{"formula": "Rb2Pb2Te2S", "sg": "C2/m", "xc": "r2SCAN+rVV10", "E above hull [meV per atom]": 71, "cohesive energy per atom [eV/atom]": 3.07, "crystallographic density Dx [g/cm3]": 5.17, "SOC-corrected formation energy [eV/atom]": -0.747}
{"formula": "Ba3Cu2PuO9", "sg": "C2/m, monoclinic", "xc": "DFT (r2SCAN)", "E above hull [meV per atom]": 35, "cohesive energy per atom [eV/atom]": 5.11, "crystallographic density Dx [g/cm3]": 7.43, "SOC-corrected formation energy [eV/atom]": -2.303}